Computed values

With r²SCAN, we obtain for BaAu2P4 (space group No. 70) a unit-cell volume (Z = 8) of 1302 Å³.
Calculations on LaSbSe (space group P4/nmm) with r²SCAN yield a unit-cell volume of 169.7 Å³, a number of formula units Z of 2 and a volume per atom of 28.29 Å³.
With GGA-PBE, we obtain for VIr3 (space group No. 139) a unit-cell volume of 113.0 Å³ and a number of formula units Z of 2.
With rev-vdW-DF2, we obtain for SiGe8C7 (space group No. 156) a unit-cell volume of 222.4 Å³, a number of atoms in the cell of 16 and a volume per atom of 13.90 Å³.
Calculations on Cs2RbKI4 (space group No. 65) with GGA-PBEsol yield a unit-cell volume of 821.1 Å³ and a number of atoms in the cell of 16.
Calculations on rutile TiO2 (space group P42/mnm) with GGA-PBEsol yield a unit-cell volume of 62.30 Å³ and a number of formula units Z of 2.
Calculations on TiGeO4 (space group P2/c) with r²SCAN yield a unit-cell volume of 116.2 Å³, a number of formula units Z of 2 and a volume per atom of 9.680 Å³.
Calculations on Ag2CdGeS3Te (space group No. 6) with r²SCAN yield a unit-cell volume (16 atoms) of 401.7 Å³.
Calculations on LiCaCrF6 (space group No. 163) with r2SCAN+U yield a unit-cell volume of 219.2 Å³, a number of atoms in the cell of 18 and a volume per atom of 12.18 Å³.
Calculations on Sn5N2Se10 (space group No. 82) with r²SCAN yield a unit-cell volume of 1388 Å³ and a number of formula units Z of 2.
With PET-OMAD-S (machine-learned potential), we obtain for In2AlGaP4 (space group No. 156) a unit-cell volume (8 atoms) of 182.3 Å³.
Calculations on InGaSe2Te (space group P3m1) with r2SCAN+D3(BJ) yield a unit-cell volume of 381.2 Å³ and a number of formula units Z of 3.
With GGA-PBE, we obtain for Ti3O2N2H (space group No. 164) a unit-cell volume (Z = 1) of 74.32 Å³.
With GGA-PBE, we obtain for BeCdSn2P4 (space group No. 82) a unit-cell volume (Z = 2) of 367.5 Å³ and a volume per atom of 22.97 Å³.
Calculations on LaCu2Al3 (space group P6/mmm) with r2SCAN+rVV10 yield a unit-cell volume of 104.8 Å³ and a number of formula units Z of 1.
With SevenNet-l3i5 (machine-learned potential), we obtain for Ba2La2CuAgO8 (space group Amm2) a unit-cell volume of 430.0 Å³ and a number of atoms in the cell of 28.
Calculations on Sr4SnS5 (space group No. 139) with HSE yield a unit-cell volume (20 atoms) of 539.0 Å³.
With r²SCAN, we obtain for SrGe5 (space group No. 74) a unit-cell volume (24 atoms) of 536.6 Å³.
Calculations on BiNbO4 (space group No. 15) with HSE yield a unit-cell volume (Z = 4) of 313.7 Å³.
With r2SCAN+rVV10, we obtain for Bi10Te3 (space group R-3m) a unit-cell volume (hexagonal axes, 39 atoms) of 1377 Å³.
Calculations on Ca2CuAuO4 (space group No. 123) with r²SCAN yield a unit-cell volume of 110.9 Å³ and a number of formula units Z of 1.
With r²SCAN, we obtain for V2Pd4Au (space group No. 12) a unit-cell volume of 208.7 Å³, a number of formula units Z of 2 and a volume per atom of 14.91 Å³.
With r2SCANh, we obtain for Ca9Y2O12 (space group C2/m) a unit-cell volume (92 atoms) of 1322 Å³.
With GGA-PBEsol, we obtain for AlSb a unit-cell volume of 233.2 Å³ and a number of formula units Z of 4.
Calculations on Au3Ag4Cu2Bi3 (space group No. 156) with PET-MAD-S 1.6 (machine-learned potential) yield a unit-cell volume (12 atoms) of 247.8 Å³.
Calculations on CdHg3S3Te (space group No. 31) with PET-OMat-S (machine-learned potential) yield a unit-cell volume of 465.1 Å³ and a number of atoms in the cell of 16.
With PET-OMAD-S (machine-learned potential), we obtain for AlBNP (space group No. 156) a unit-cell volume (4 atoms) of 45.66 Å³.
With GGA-PBEsol, we obtain for LiAlTe2 (space group No. 122) a unit-cell volume of 471.3 Å³ and a number of formula units Z of 4.
With r2SCAN+rVV10, we obtain for CuAu-type InGaP2 a unit-cell volume of 90.68 Å³, a number of formula units Z of 1 and a volume per atom of 22.67 Å³.
Calculations on ZrTeSe4 (space group P2/m) with HSE06+D3 yield a unit-cell volume of 163.0 Å³, a number of formula units Z of 1 and a volume per atom of 27.17 Å³.
With AM05, we obtain for Ag2Sb2Se5S (space group Cm) a unit-cell volume of 546.5 Å³, a number of formula units Z of 2 and a volume per atom of 27.33 Å³.
With vdW-DF, we obtain for MgV2O6 (space group No. 12) a unit-cell volume (Z = 2) of 247.7 Å³.